DFT results

monoclinic AgF4H2Na (C2/m, No. 12)
functional: PBEsol
conventional cell volume: 205.9 Å³
number of atoms in the cell: 16

rhombohedral N5Nb3Ta2 (R-3m, No. 166)
functional: MS2
conventional cell volume (hexagonal axes): 318.4 Å³
number of atoms in the cell: 30

tetragonal NbRu2Ta (P4/mmm, No. 123)
functional: PBEsol
cell volume (4 atoms): 62.28 Å³
volume per atom: 15.57 Å³

hexagonal Na2O (P63/mmc, No. 194)
functional: PBE
volume of the conventional unit cell (Z = 2): 82.16 Å³

cubic Cu2MgSc (Fm-3m, No. 225)
functional: PBEsol
cell volume: 250.9 Å³
number of formula units Z: 4
volume per atom: 15.68 Å³

rhombohedral Cs2GeO12Te3 (R-3m, No. 166)
functional: r2SCAN
cell volume (hexagonal axes): 764.6 Å³
number of atoms in the cell: 54
volume per atom: 14.16 Å³

tetragonal N4ScZr4 (I4/m, No. 87)
functional: r2SCAN
unit cell volume (18 atoms): 241.2 Å³
volume per atom: 13.40 Å³

hexagonal Hg2La (P6/mmm, No. 191)
functional: PBEsol
volume of the conventional unit cell (Z = 1): 75.78 Å³
volume per atom: 25.26 Å³

tetragonal O6Sr2TiZr (I4/m, No. 87)
functional: PBE
cell volume: 264.1 Å³
number of formula units Z: 2

trigonal LuO3Sc (P3m1, No. 156)
functional: SevenNet-l3i5+D3(BJ) (machine-learned potential)
volume of the conventional unit cell: 58.65 Å³
number of formula units Z: 1

TiMoCN (P3m1)
functional: PBE
conventional cell volume: 41.33 Å³
number of formula units Z: 1

cubic HfMgPd2 (Fm-3m, No. 225)
functional: PBEsol
unit cell volume (16 atoms): 266.3 Å³

monoclinic BiO5V (C2/c, No. 15)
functional: HISS
volume of the conventional unit cell: 432.8 Å³
number of formula units Z: 4
volume per atom: 15.46 Å³

PbS (Cmcm)
functional: r2SCAN+rVV10
conventional cell volume: 206.4 Å³
number of formula units Z: 4

trigonal N2RuZr (P-3m1, No. 164)
functional: r2SCAN
unit-cell volume: 44.85 Å³
number of formula units Z: 1

triclinic AsCdP3Sn2Zn (P1, No. 1)
functional: PBEsol
volume of the unit cell: 194.4 Å³
number of formula units Z: 1

monoclinic AuGaTe (P21/c, No. 14)
functional: r2SCAN
unit cell volume (Z = 4): 310.4 Å³

anti-La2O3-type Mg3Sb2
functional: PET-OMat-S (machine-learned potential)
volume of the conventional unit cell: 132.7 Å³
number of atoms in the cell: 5

tetragonal Cu2RhZn3 (P4/mmm, No. 123)
functional: r2SCAN+rVV10
cell volume V: 75.57 Å³
number of atoms in the cell: 6
volume per atom: 12.59 Å³

monoclinic MoO4Pt (P2/c, No. 13)
functional: PBEsol
unit cell volume: 131.3 Å³
number of atoms in the cell: 12

cubic antiperovskite OSiSr3
functional: PBEsol+D3(BJ)
volume of the unit cell: 120.4 Å³
number of formula units Z: 1

hexagonal MoPd3 (P63/mmc, No. 194)
functional: HSE06
unit-cell volume (Z = 2): 117.6 Å³
volume per atom: 14.71 Å³

ScCu4Au (F-43m)
functional: r2SCAN
unit cell volume: 329.5 Å³
number of atoms in the cell: 24

orthorhombic CaO3PdSr (Imm2, No. 44)
functional: r2SCAN
conventional cell volume: 169.1 Å³
number of atoms in the cell: 12
volume per atom: 14.09 Å³